When rutile VO2 [#136] (shear strain of +2.4% between the [110] and [001] directions) is calculated with PBEsol+DMFT, the electronic specific heat coefficient is 21.561 mJ/(mol K²).

We ran a learned potential, harmonic, at constant volume, without any electrons' part, on a structure that the potential relaxed and DFT didn't on Sr7Mg5Cd12As16 [Cm] (element: Mg) and found that its harmonic phonon heat capacity at 298 K calculated with a machine-learned potential is 956 J/(mol K).